1. orthorhombic SrZnIn3 (space group Cmcm): r²SCAN elastic stiffness C44 28.9 GPa, elastic stiffness C55 22.3 GPa, elastic stiffness C66 28.5 GPa
2. triclinic ZnCrSiO5 (space group P-1): r²SCAN+U elastic stiffness C44 101 GPa, elastic stiffness C55 82.2 GPa, elastic stiffness C66 60.8 GPa, elastic stiffness C14 7.0 GPa, elastic stiffness C15 -19.7 GPa, elastic stiffness C16 -59.1 GPa
3. tetragonal Sc2RuAu (space group P4/mmm): r²SCAN elastic stiffness C11 220 GPa, elastic stiffness C12 83.5 GPa, elastic stiffness C13 106 GPa, elastic stiffness C33 161 GPa, elastic stiffness C44 54.2 GPa, elastic stiffness C66 44.2 GPa
4. Nb2IrB2 (space group Immm): r²SCAN elastic stiffness C11 459 GPa, elastic stiffness C12 222 GPa, elastic stiffness C13 204 GPa, elastic stiffness C22 537 GPa, elastic stiffness C23 152 GPa, elastic stiffness C33 495 GPa